Calculated properties

r2SCAN+U run on Mn2CrO5 in P2/c finished: elastic constant (C44) = 114 GPa, elastic constant (C55) = 67.8 GPa, elastic constant (C66) = 103 GPa, elastic constant (C15) = 1.1 GPa, elastic constant (C25) = -0.3 GPa, elastic constant (C35) = -11.5 GPa
r2SCAN+rVV10 and r2SCAN run on AgCuAl2Te4 in I-42m finished: elastic constant (C11) = 73.3 GPa, elastic constant (C12) = 48.2 GPa, elastic constant (C13) = 45.6 GPa, elastic constant (C33) = 72.8 GPa, elastic constant (C44) = 27.6 GPa, elastic constant (C66) = 30.0 GPa
r2SCAN meta-GGA run on LiIrGa2 in Fm-3m finished: elastic constant (C11) = 157 GPa, elastic constant (C12) = 134 GPa, elastic constant (C44) = 93.9 GPa
r2SCAN meta-GGA run on Zr4Ir3Pt in Pm finished: elastic constant (C46) = -0.3 GPa